First-principles data

formula; symmetry; method; electron mass (along b) [m_e]; electron mass (along a) [m_e]; electron mass (along c) [m_e]
RbGe3As3; Pnma; r2SCAN+rVV10; 0.15; 1.1; 1.3